First-principles data

r²SCAN predicts that tetragonal BiInNi2Ti2 in I-42d has a shear modulus of 63.9 GPa, a Young's modulus of 164 GPa, a Poisson ratio of 0.28, a density of 8.35 g/cm³, a hydrostatic bulk modulus of 124 GPa and a universal anisotropy index of 0.04.
r²SCAN+rVV10 predicts that tetragonal RbCmSe4 in P4/nbm has an electron mass (in the ab plane) of 0.37 m_e and an electron mass (along c) of 3.4 m_e.
r²SCAN+rVV10 with HSE06 band edges gives cubic MgSe(100) grown on cubic AlAs(110) a valence offset (film less substrate) of -1.27 eV and a conduction offset (film less substrate) of -0.709 eV.
r²SCAN predicts that tetragonal Cu2Sr2TeSF2 in P4mm has a bulk over shear modulus of 2.33, a longitudinal sound speed of 4.29 km/s, a transverse sound speed of 2.24 km/s, a mean sound speed of 2.51 km/s, a Debye temperature of 281 K and a minimum lattice thermal conductivity of 0.69 W/(m K).
r²SCAN+rVV10 predicts that orthorhombic NpMgBa2S5 in Cmc21 has a nearest neighbours (Mg–S) of 2.37 Å, a nearest neighbours (Np–S) of 2.62 Å and a nearest neighbours (Ba–S) of 3.06 Å.
r²SCAN gives Pd7SnSi2 in I4/mmm a plasma frequency of 5.38 eV, a rms Fermi velocity of 7.70 ×10⁵ m/s, a resistivity times mean free path of 13.7 ×10⁻¹⁶ Ω m², a lowest plasma frequency of 5.26 eV, a highest plasma frequency of 5.62 eV and a resistivity times mean free path along best axis of 12.0 ×10⁻¹⁶ Ω m².
r²SCAN+U predicts that triclinic MgMn5TiP6O24 in P1 has an elastic constant (C11) of 190 GPa, an elastic constant (C12) of 70.7 GPa, an elastic constant (C13) of 88.5 GPa, an elastic constant (C22) of 132 GPa, an elastic constant (C23) of 66.9 GPa and an elastic constant (C33) of 153 GPa.
r²SCAN+U predicts that tetragonal TaNiO4 in I41md has a hole mass (in the ab plane) of 2.0 m_e and a hole mass (along c) of 2.4 m_e.